Computed values

rhombohedral GeSnPCl (R3m, #160) / PET-OMat-S (machine-learned potential) (remark: doubtful: it relaxed to a cell whose proportions differ from the given one's by over 8%) / volume of the conventional unit cell (hexagonal axes): 306.9 Å³ / number of formula units Z: 3
hexagonal Li4NaSb (P6/mmm, #191) / r²SCAN / volume of the conventional unit cell: 121.6 Å³ / number of atoms in the cell: 6
tetragonal RhZrMg2 (I4/mmm, #139) / r²SCAN / volume of the conventional unit cell (Z = 4): 311.5 Å³
tetragonal Pt8Hf (I4/mmm, #139) / r²SCAN+rVV10 / volume of the conventional unit cell (Z = 2): 278.3 Å³ / volume per atom: 15.46 Å³
Cs2RuO2Cl4 (I4/mmm) / SevenNet-0 (machine-learned potential) / volume of the conventional unit cell (Z = 2): 547.1 Å³
rhombohedral Cu2Co7Zr3 (R-3m, #166) / r²SCAN / volume of the conventional unit cell (hexagonal axes): 486.7 Å³ / number of atoms in the cell: 36
ScTa2O6Br (Cmcm) / r²SCAN+rVV10 / volume of the conventional unit cell (40 atoms): 599.2 Å³
monoclinic PtNiAs4 (P21/c, #14) / SevenNet-l3i5 (machine-learned potential) / volume of the conventional unit cell: 209.2 Å³ / number of formula units Z: 2
orthorhombic NiPt4Co5 (Pmmm, #47) / EAM (force field) / volume of the conventional unit cell (Z = 1): 124.6 Å³
rhombohedral dicalcium nitride hydride (R3m, #160) / PET-MAD-S 1.6+D3(BJ) (machine-learned potential) / volume of the conventional unit cell (hexagonal axes): 191.1 Å³ / number of atoms in the cell: 12
trigonal BiSnAu4La2 (P-3m1, #164) / r²SCAN / volume of the conventional unit cell: 198.2 Å³ / number of formula units Z: 1 / volume per atom: 24.78 Å³
cubic perovskite strontium titanium trioxide / AM05 / volume of the conventional unit cell: 59.36 Å³ / number of atoms in the cell: 5
MgPt2Ga (Fm-3m) / LAK / volume of the conventional unit cell: 246.2 Å³ / number of atoms in the cell: 16 / volume per atom: 15.38 Å³
orthorhombic TlRb2Br3 (Immm, #71) / HSE06 / volume of the conventional unit cell (12 atoms): 491.8 Å³
GeSiC2 (P-3m1) / rev-vdW-DF2 / volume of the conventional unit cell (8 atoms): 102.7 Å³ / volume per atom: 12.83 Å³
monoclinic lithium azide (C2/m, #12) / MS2 / volume of the conventional unit cell (8 atoms): 85.44 Å³ / volume per atom: 10.68 Å³
Sr4SeSBr4 (C2/m) / optB88-vdW / volume of the conventional unit cell: 664.8 Å³ / number of formula units Z: 2 / volume per atom: 33.24 Å³
Sr3Au2Sn4 (C2/m) / MACE-MPA-0 (machine-learned potential) / volume of the conventional unit cell (18 atoms): 528.0 Å³
brookite titanium(IV) oxide (Pbca, #61) / MACE-MPA-0+D3(BJ) (machine-learned potential) / volume of the conventional unit cell: 260.8 Å³ / number of formula units Z: 8
orthorhombic SnCdPAs (I212121, #24) / MACE-MPA-0 (machine-learned potential) / volume of the conventional unit cell: 442.8 Å³ / number of atoms in the cell: 16
tetragonal Al4CuIr5 (P4/mmm, #123) / PET-OMat-S (machine-learned potential) / volume of the conventional unit cell (10 atoms): 136.2 Å³ / volume per atom: 13.62 Å³
Ce3Co2Zn2 (C2/m) / SOGGA / volume of the conventional unit cell (14 atoms): 262.5 Å³
KLuW2O8 (C2/c) / AM05 / volume of the conventional unit cell: 622.1 Å³ / number of atoms in the cell: 48
Na2PtTe2 (Cmc21) / r²SCAN+rVV10 / volume of the conventional unit cell (20 atoms): 535.0 Å³